DFT results

Formula  Symmetry  System  Theory  Remark  Result
Y₂RbSbS₅  #36  -  r²SCAN+rVV10  -  calculated density 3.89 g/cc; energy relative to competing phases 35 meV per atom; cohesion energy 4.78 eV/atom
Rh₆CrV  #187  -  r²SCAN  -  calculated density 11.12 g/cc; energy relative to competing phases 12 meV per atom; cohesion energy 5.38 eV/atom; N(E_F) 0.78 per eV per atom
NbTaC2  P4/nmm  -  PET-OMAD-S (machine-learned potential)  without LO-TO splitting  highest phonon wavenumber at q = 0 (without LO–TO splitting) 622 cm⁻¹
Rb2AgCuCl6  Fm-3m  -  r²SCAN+rVV10  -  calculated density 3.85 g/cc; energy relative to competing phases 3 meV per atom; cohesion energy 3.09 eV/atom; N(E_F) 0.24 per eV per atom
InAl2PAs2  I-4m2  -0.75% biaxial strain in the (001) plane  GGA-PBEsol  -  strain perpendicular to the (001) plane 0.817 %
Zn₄Ag₂PtRh  #123  -  r²SCAN+rVV10  -  volume 14 Å³ per atom
Fe₂Bi₂Sr₃O₉  #44  -  r²SCAN+U  -  calculated density 6.33 g/cc; energy relative to competing phases 58 meV per atom; N(E_F) 0.11 per eV per atom
Pd(NO3)2  P21/c  -  r²SCAN+rVV10  -  volume 12 Å³ per atom